Simulation summary

At the r2SCAN+rVV10 level, Ca$_3$OTe$_2$ [C2/c] shows a volume of 27 Å³ per atom.